Simulation summary

formula, space group, case, functional, remark, result
IrMgNbNi, "F-43m, No. 216", "cobalt atom occupying an iridium lattice site, 1 in 8", HSE06 hybrid DFT, -, N(E) within ~0.4 eV of EF 0.633 states/eV per atom
F16Li14Mg (001) surface, "I4/mmm, No. 139", -, r2SCAN meta-GGA, -, specific surface energy 0.46 J m-2
Pd6SnTe2 (100) surface, "I4mm, No. 107", 4.0 Å film, HSE06 hybrid DFT, -, N(E) within ~0.2 eV of EF 0.354 states/eV per atom
SrPtAs2, P2/m, -, r2SCAN meta-GGA, -, real part ε1 of the complex permittivity for 633 nm light 7.0; absorptive part ε2 of the complex permittivity for 633 nm light 17
Ga4In2S5Se, "Cm, No. 8", -, rev-vdW-DF2, -, volume per atom 24.0 A^3/atom
GePtSe3, "C2/m, No. 12", -, r2SCAN+rVV10, without LO-TO splitting, top zone-centre optical mode 310 cm⁻¹
Ba2CN2Cl2, C2/m, -, DFT (PBEsol), -, formation energy per atom -1.66 eV per atom
BBaF5, "Pmn21, No. 31", -, r2SCAN meta-GGA, -, energy above the convex hull 0.0 meV/atom; cohesive energy of the solid 5.46 eV per atom; ρ 4.25 g/cc